Crystal  Symmetry  Theory  Remark  Result
rhombohedral Au₆Cd  #148  PET-MAD-S 1.6 (machine-learned potential)  -  unit cell volume (hexagonal axes) 383.4 Å³; number of atoms in the cell 21
half-Heusler LiMgBi  -  r2SCAN  -  unit cell volume 312.3 Å³; number of formula units Z 4
orthorhombic CdZn₃Se₂Te₂  #25  r2SCAN  -  unit cell volume 214.9 Å³; number of formula units Z 1; volume per atom 26.86 Å³
orthorhombic Rb₂AgPS₄  #72  r²SCAN+rVV10  -  unit cell volume 875.8 Å³; number of atoms in the cell 32
Nb4CrMoB4  P4/m  r2SCAN  -  unit cell volume 118.2 Å³; number of formula units Z 1
CsCl-type CsI  -  LDA  -  unit cell volume 85.61 Å³; number of formula units Z 1
MoPt2  Immm  r2SCAN  -  unit cell volume (Z = 2) 90.92 Å³; volume per atom 15.15 Å³
Ti3Pt4C2  R-3m  r2SCAN  -  unit cell volume (hexagonal axes) 358.0 Å³; number of formula units Z 3; volume per atom 13.26 Å³
Cr5Rh  P4/mmm  PBEsol  doubtful  unit cell volume (Z = 1) 70.35 Å³; volume per atom 11.72 Å³
theta-Al2O3  C2/m  PET-MAD-S 1.6 (machine-learned potential)  -  unit cell volume (20 atoms) 187.3 Å³
rhombohedral Mg₂Cd₃O₅  #160  SevenNet-0 (machine-learned potential)  -  unit cell volume (hexagonal axes) 452.7 Å³; number of formula units Z 3
Nb3IrNi2  P4/mmm  PBEsol  -  unit cell volume 86.73 Å³; number of formula units Z 1; volume per atom 14.46 Å³
rhombohedral KSc(CO₃)₂  #148  r2SCAN  -  unit cell volume (hexagonal axes) 383.7 Å³; number of atoms in the cell 30
orthorhombic VIr₂Pd  #38  r2SCAN  -  unit cell volume (16 atoms) 222.7 Å³; volume per atom 13.92 Å³
γ-CuI  F-43m  PET-MAD (a learned potential that was trained on r²SCAN), at its own relaxed structure and not DFT's  -  unit cell volume (Z = 4) 217.1 Å³
triclinic Ti₇Ge₁₆O₄₅(TeO₃)  #1  HSE06  -  unit cell volume 944.6 Å³; number of atoms in the cell 72; volume per atom 13.12 Å³
monoclinic AgCu₂F₆  #14  r2SCAN  -  unit cell volume (Z = 2) 226.8 Å³
monoclinic CdIn₂GeSbAs₃  #8  PET-OMat-S+D3(BJ) (machine-learned potential)  -  unit cell volume 454.7 Å³; number of atoms in the cell 16; volume per atom 28.42 Å³
NbWCo10Pt2Al2  Imm2  PBEsol  -  unit cell volume (32 atoms) 379.8 Å³
ZrAsP  Pnma  LDA  -  unit cell volume 203.8 Å³; number of formula units Z 4
Ca2Rh5InGa2  P4/mbm  r2SCAN  -  unit cell volume (Z = 2) 342.0 Å³
rutile OsO₂  -  LDA  -  unit cell volume 61.80 Å³; number of formula units Z 2; volume per atom 10.30 Å³
triclinic Pt₇I₈Br₆  #1  r2SCAN  -  unit cell volume 1398 Å³; number of formula units Z 2
Hf2NbVSi4  Pmmm  PET-OMAD-S (machine-learned potential)  -  unit cell volume (8 atoms) 125.2 Å³